First-principles data

trigonal InGa3Te3S in P3m1, -1% isotropic strain within the (0001) plane
functional: MN15
calculated band gap: 2.49 eV

SnO2/In2O3-doped ZnO glass (8.6 mol% SnO2 and 7.5 mol% In2O3)
functional: r2SCAN+rVV10
remark: a learned potential made the glass
amorphous limit of thermal conductivity (Cahill–Pohl) at 300 K: 0.93 W/m·K
Cahill-Pohl minimum thermal conductivity at high temperature: 1.0 W/m·K
longitudinal sound velocity: 5.09 km s⁻¹
shear wave speed: 2.50 km s⁻¹

Fm-3m Ni(110) on Pbcn CaB2O4(001)
functional: r2SCAN+rVV10
minimum atom–atom distance between film and substrate: 1.97 Å
interface dipole (ID): 1.13 eV

orthorhombic ZrSi(001)/fcc Cu(100) interface, coincidence cell 3
functional: r2SCAN+rVV10
work of separation: 3.04 J m⁻²
minimum atom–atom distance between film and substrate: 2.36 Å
interfacial contact potential: -1.03 eV

SiO2 in P6322, -2.4% uniaxial strain along [11-20], other dimensions held
functional: SevenNet-l3i5 (machine-learned potential)
remark: doubtful: the cells may differ in a second way, such as a distortion that only some of them made, so their differences needn't come from the stated change
elastic strain energy: 1.493 meV atom⁻¹
axial stress under uniaxial loading (tensile positive): -1.286 GPa

trigonal LuYO2(O2) in P3m1
functional: HSE06 hybrid DFT
calculated band gap: 4.83 eV

rhombohedral HfZrVN2 in R3m
functional: DFT (PBEsol)
lowest optical-branch frequency at the BZ center (negative for an imaginary mode): 108.4 cm^-1
phonon-induced electrical resistivity parallel to the basal plane at 300 K: 44.49 μΩ cm
300 K lattice-scattering resistivity along c: 18.42 μΩ cm
total EPC strength λ: 0.477
conduction-electron mean free path at 300 K: 4.568 nm

orthorhombic Ta3V3Ir2 in Pmm2
functional: r2SCAN meta-GGA
plasma energy: 3.67 eV
root-mean-square Fermi velocity: 4.18 ×10⁵ m/s
resistivity–mean free path product (ρλ): 15.9 ×10⁻¹⁶ Ω m²
lowest plasma frequency ω_p: 3.63 eV
max. plasma freq.: 3.72 eV
product of bulk resistivity and mean free path (ρ_0λ) along the optimal axis: 15.6 ×10⁻¹⁶ Ω m²

Fe3Ti–a-Al2O3 interface
functional: r2SCAN with HSE06 band edges
remark: a learned potential made the glass; doubtful
hole Schottky barrier: 4.26 eV

CdMgSSe in Pmm2
functional: DFT (PBEsol)
lowest optical-branch frequency at the BZ center (negative for an imaginary mode): 61.84 cm^-1
mean clamped-ion dielectric constant: 5.523
orientation-averaged phonon thermal conductivity at 300 K: 7.956 W/m·K
orientation-averaged phonon thermal conductivity at 300 K for isotopically pure material: 8.203 W/m·K
polarization-averaged long-wavelength refractive index: 2.350

PbSi5C6 in P31m
functional: evGW0@r2SCAN
calculated band gap: 2.82 eV

monoclinic Cu2HgSiSe2S2 in C2, temperature: 300 K
functional: r2SCAN meta-GGA
third-order anharmonic force in classically sampled thermal configurations as a percent of the harmonic force: 22
% of heat-carrying phonon scattering from 4ph processes: 26
percentage contribution of tunneling to thermal conductivity: 7

tetragonal Ta2CN in P4/mmm
functional: r2SCAN meta-GGA
median-to-maximum ratio of the plasma frequencies along the three principal axes: 1
solar-weighted absorptance of a planar surface: 16 %
visible light transmittance of a film 10 nm thick: 36 %
−ε′/ε″ (633 nm): 2.66
reflectance at 633 nm: 87 %
reflectivity difference ΔR between polarisations at λ = 633 nm: 7 points

cubic ScZrRuCo in F-43m, constrained to the ScZrRuIr lattice
functional: PET-OMat-S (machine-learned potential)
lowest optical-branch frequency at the BZ center (negative for an imaginary mode): 154.7 cm^-1

orthorhombic MgScGaO4 in Imma, Pr substituting for Sc (Pr(Sc))
functional: r2SCAN with HSE06 band edges
photoluminescence linewidth at 300 K for recombination of a conduction-band electron with the defect in charge state +1: 0.58 eV

monoclinic Fe2Ga2Te5 in P2
functional: r2SCAN+rVV10
volumetric mass density: 5.82 g/cm³
decomposition energy (negative if stable): 12 meV atom⁻¹
E_coh per atom: 3.40 eV/atom

orthorhombic Cu2SnTe3(010)/cubic TiC(100) interface, coincidence cell 2
functional: r2SCAN+rVV10
work of separation: 0.799 J m⁻²
minimum atom–atom distance between film and substrate: 1.95 Å
interfacial contact potential: -0.126 eV

monoclinic ScPd8Ag2 in C2/m
functional: r2SCAN meta-GGA
interband ε_2 at 3 eV: 13
interband ε_2 at 5 eV: 5.6

cubic In4As3Bi in P-43m
functional: AM05
lowest optical-branch frequency at the BZ center (negative for an imaginary mode): 38.64 cm^-1

MgAl2O4 spinel in Fd-3m, -1% biaxial strain in the (110) plane
functional: DFT (PBEsol)
m_h* (harmonic average over directions): 2.053 mₑ
elastic strain energy: 2.551 meV atom⁻¹
average in-plane stress (tensile positive): -4.001 GPa

monoclinic NaSmP2S6 in P21/c
functional: HSEsol
ΔH_f: -1.07 eV/atom

YScSe3 in C2/m, interstitial Y
functional: r2SCAN+rVV10 with HSE06 band edges
remark: further charges may be stable
(2+/3+) thermodynamic transition level above the valence band edge: 1.30 eV
(2+/3+) thermodynamic transition level below the conduction band edge: 0.14 eV

trigonal Zr4Si2CN in P-3m1, -1.5% isotropic strain within the (0001) plane
functional: r2SCAN meta-GGA
a-axis lattice constant: 3.244 Å
c: 13.66 Å
volumetric mass density: 5.962 g/cm³
average nearest-neighbor distance: 2.415 Å
shortest Zr nearest-neighbour distance: 2.272 Å
longest Zr bond length in the first coordination shell: 2.287 Å

monoclinic HfSnSSe3 in Pm, atomically thin sheet, 1L nanosheet
functional: r2SCAN+rVV10
remark: doubtful: the gap is so narrow that the bands may be crossed or inverted
calculated direct gap E_g,dir: 0.914 eV